{"compound": "Ru2TiGe", "space_group": "Fm-3m", "method": "optB86b-vdW", "cell volume V (Z = 4) [Å³]": 220.8, "volume per atom [Å³]": 13.80}
{"compound": "Ba2MgMoN4 (barium magnesium molybdenum nitride)", "space_group": "P3_121", "method": "GGA-PBEsol", "cell volume V [Å³]": 432.0, "number of atoms in the cell": 24, "volume per atom [Å³]": 18.00}
{"compound": "Mg3Zn2O5", "space_group": "C2/m", "method": "GGA-PBE", "cell volume V [Å³]": 196.8, "number of formula units Z": 2}
{"compound": "PrFe4Co2P6 (praseodymium iron cobalt phosphide)", "space_group": "Cmcm", "method": "GGA-PBE", "cell volume V (52 atoms) [Å³]": 664.6}
{"compound": "Sr3IrO6", "space_group": "P21/c", "method": "r²SCAN", "cell volume V [Å³]": 293.6, "number of atoms in the cell": 20}
{"compound": "ZrMoSi6 (zirconium molybdenum silicide)", "space_group": "P4/mmm", "method": "BEEF-vdW", "cell volume V [Å³]": 118.5, "number of formula units Z": 1, "volume per atom [Å³]": 14.82}
{"compound": "HfNbW2N4 (hafnium niobium tungsten nitride)", "space_group": "P3m1", "method": "DFT-LDA", "cell volume V [Å³]": 82.59, "number of formula units Z": 1, "volume per atom [Å³]": 10.32}
{"compound": "Ca2ZnN2 (calcium zinc nitride)", "space_group": "I4/mmm", "method": "GGA-PBE", "cell volume V [Å³]": 163.2, "number of atoms in the cell": 10}
{"compound": "SnGe7 (tin germanide)", "space_group": "I-42m", "method": "GGA-PBEsol", "cell volume V [Å³]": 387.4, "number of atoms in the cell": 16}
{"compound": "ZnAlGaSe2STe", "space_group": "P1", "method": "HSE", "cell volume V (7 atoms) [Å³]": 177.2}
{"compound": "dicalcium silicate", "space_group": "Pc", "method": "r²SCAN", "cell volume V [Å³]": 196.1, "number of atoms in the cell": 14}
{"compound": "LiTaPt2", "space_group": "C2/m", "method": "r²SCAN", "cell volume V [Å³]": 362.6, "number of formula units Z": 6}